crystal	symmetry	method	result
Bi2S11	#31	DFT-r2SCAN	unit cell volume (26 atoms) 818.0 Å³
La2NiTiO6	#123	SevenNet-l3i5 (machine-learned potential)	unit cell volume 121.9 Å³; number of atoms in the cell 10; volume per atom 12.19 Å³
β-Be	-	DFT-PBE	cell volume 15.85 Å³; number of atoms in the cell 2; volume per atom 7.926 Å³
Ta4TiV3Fe4	#10	DFT-PBEsol	cell volume (Z = 1) 163.5 Å³; volume per atom 13.63 Å³
CaPtTl2	Cmcm	DFT-r2SCAN	volume of the conventional unit cell (Z = 4) 384.3 Å³
Y2N	#141	DFT-r2SCAN	unit cell volume (12 atoms) 249.8 Å³
Al4TeSe2S	#143	MACE-MPA-0+D3(BJ) (machine-learned potential)	unit cell volume 605.0 Å³; number of formula units Z 3
B20 PtAl	P213	PET-OMAD-S (machine-learned potential)	unit-cell volume (Z = 4) 115.2 Å³
NbSiAs	P4/nmm	r2SCAN+rVV10	conventional cell volume 96.54 Å³; number of formula units Z 2
Ti2MoPd	#123	DFT-r2SCAN	conventional cell volume 62.52 Å³; number of formula units Z 1; volume per atom 15.63 Å³
FeSi-type CrSi	-	r2SCANh	unit cell volume 99.84 Å³; number of formula units Z 4
SrCdHf2O6	#137	DFT-r2SCAN	volume of the conventional unit cell 521.2 Å³; number of atoms in the cell 40; volume per atom 13.03 Å³